First-principles data

1. Hf3Mo3Ir2 (space group R32): DFT-r2SCAN magnetic moment 0.00 μB/formula unit
2. NaAgP2S6 (space group P1, #1): DFT-HSE06 magnetic moment 0.00 μB per formula unit
3. Li6NBr3 (space group Fm-3m, #225): r²SCAN+rVV10 magnetic moment per formula unit 0.00 μB
4. LiZn2Mn3O8 (space group C2/m, #12): r²SCAN+U total magnetic moment per formula unit 10.00 μB